Simulation summary

RbBa2TaO5 [Immm] | HSE06 | elastic Debye temperature θ_D 304.9 K
Ba-Cu-Au compound Ba4CuAu2 [No. 12] | HSE06 | elastic Debye temperature θ_D 123.2 K
Ru-Pd compound RuPd8 [No. 139] | r²SCAN | elastic Debye temperature θ_D 328.9 K
NaLaTe2 [R-3m] | PBEsol+D3(BJ) | elastic Debye temperature θ_D 196.8 K
NaAu3ZrSe2S2 [No. 35] | PBEsol | elastic Debye temperature θ_D 171.2 K
Nb-Pt compound Nb5Pt [No. 12] | HSE06 | elastic Debye temperature θ_D 325.0 K
MgNa2SnS4 [I-4] | PBEsol (remark: doubtful: it relaxed to a cell whose proportions differ from the given one's by over 8%) | elastic Debye temperature θ_D 194.3 K
Sr-Hg-Pb compound Sr4HgPb2 [No. 166] | r²SCAN | elastic Debye temperature θ_D 177.9 K
magnesium cadmium telluride MgCd2Te3 [No. 44] | r²SCAN | elastic Debye temperature θ_D 170.4 K
lead tin telluride Pb3SnTe4 [No. 65] | r²SCAN | elastic Debye temperature θ_D 192.7 K
indium aluminum arsenide In2Al3As5 [No. 119] | PBEsol | elastic Debye temperature θ_D 307.6 K
sodium zinc tin chloride Na2ZnSnCl6 [No. 146] | PBEsol | elastic Debye temperature θ_D 202.4 K